First-principles data

Calculations on Br₇Ca₂Rb₃ (I4/mmm) with r2SCAN+rVV10 yield a formation energy of -2.1 eV per atom. With r²SCAN, we obtain for Cl₅NiRb₂ (I4mm) a lattice constant a of 7.100 Å, a lattice constant c of 9.379 Å, a density of 2.858 g/cm³ and a mean distance to the nearest neighbour of 2.529 Å. With MVS, we obtain for AuMn₅Pt₄ (P4/mmm) (spins ferromagnetic) a net magnetic moment of 2.3 μB per atom. With r2SCAN+rVV10, we obtain for Al₂Na₂Sb₃ (P2₁/c) an electron density of states mass of 0.78 m_e, an effective density of conduction states at 300 K of 1.7e+19 per cm³, a distance to the next conduction band of 0.00 eV, a hole mass of 1.1 m_e, a hole density of states mass of 3.0 m_e and an effective density of valence states at 300 K of 1.3e+20 per cm³.